First-principles data

Q: What does r2SCAN give for Y2Au4ZnAl3 [P-4m2]?
A: The electrons per atom (filled shells, Al 3p) is 2.6 and the band centre from the Fermi level (filled shells, Al 3p) is -3.23 eV.

Q: What does r2SCAN give for KUBS4 [P21/m]?
A: The electrons per atom (filled shells, K 3p) is 6.0, the band centre from the valence band top (filled shells, K 3p) is -13.76 eV, the electrons per atom (filled shells, U 6d) is 2.2, the electrons per atom (filled shells, U 5f) is 2.9, the band centre from the valence band top (filled shells, U 5f) is -0.66 eV and the electrons per atom (filled shells, B 2p) is 2.3.